Simulation summary

Q: What does r²SCAN + SOC give for positive charge carriers (holes) in tetragonal SnGa4Sb2Se [I-42m] (remark: The undoped crystal's own electrons and holes change the coefficient by 10 μV/K or more up to 10¹⁹ per cm³ at 600 K and up to 10¹⁹ at 900 K, and the second set's often at heavier doping and lower temperature too. Those values, of which some even have their sign reversed, hang on the gap, and on giving electrons and holes the same relaxation time. r2SCAN usually makes a gap too narrow. HSE06 gives these bands a gap of 0.59 eV)?
A: The maximum power factor divided by relaxation time at room temperature is 6.9 ×10¹⁰ W/(m K² s), the maximum power factor divided by relaxation time at 600 K is 25 ×10¹⁰ W/(m K² s) and the maximum power factor divided by relaxation time at 900 K is 48 ×10¹⁰ W/(m K² s).

Task: estimate the r²SCAN+rVV10 result for Ba2AgGaSe5 [Cmc21].
Answer: conduction-band density-of-states effective mass 1.2 m_0, NC (300 K) 3.2e+19 cm⁻³, splitting between the lowest and second-lowest conduction bands 0.15 eV, hole mass 0.56 m_0, mdh* 1.0 m_0 and effective density of states at the valence band edge at room temperature 2.7e+19 cm⁻³

Q: What does r²SCAN + SOC give for positive charge carriers (holes) in trigonal Be2CaP2 [P-3m1] (remark: The undoped crystal's own electrons and holes change the coefficient by 10 μV/K or more up to 10¹⁸ per cm³ at 900 K, and the second set's often at heavier doping and lower temperature too. Those values hang on the gap, and on giving electrons and holes the same relaxation time. r2SCAN usually makes a gap too narrow. HSE06 gives these bands a gap of 1.36 eV)?
A: The thermoelectric power at 900 K and a carrier density of 1e+18 cm⁻³ is 480 μV K⁻¹, the thermoelectric power at 900 K and a carrier density of 1e+19 cm⁻³ is 395 μV K⁻¹, the thermoelectric power at 900 K and a carrier density of 1e+20 cm⁻³ is 209 μV K⁻¹ and the thermoelectric power at 900 K and a carrier density of 1e+21 cm⁻³ is 79 μV K⁻¹.

Q: What does PBEsol+DMFT give for rhombohedral Ru2MnMg [R-3m] (+1.5% equibiaxial strain in (0001))?
A: The largest long-lived d-shell local moment in the paramagnetic state is 2.789 μ_B and the largest instantaneous d-shell magnetic moment is 3.155 μ_B.